With r2SCAN+rVV10, we obtain for RaThBr6 in C2/m a unit cell volume (32 atoms) of 1082 Å³.

Calculations on LuAu2O4 in I41/a with MACE-MPA-0 (machine-learned potential) yield a volume of the unit cell of 351.5 Å³ and a number of atoms in the cell of 28.